Calculated properties

Carbon at the silicon position (C_Si) in amorphous Al₂₅Si₁₂.₅O₆₂.₅ (at.%) (average over sites) was studied in DFT-HSE06 (remark: this method failed its lab check; a learned potential made the glass; HSE06 spreads holes too much in silica), where its effective correlation energy U (charge -1) equals -1.92 eV.
Si on O's site in amorphous HfAl2O5 (mean over sites) was studied in DFT-HSE06 (remark: this method failed its lab check; a learned potential made the glass), where its effective correlation energy U (charge +1) equals -0.50 eV, its effective correlation energy U (charge 0) equals 0.88 eV and its effective correlation energy U (charge -1) equals -0.37 eV.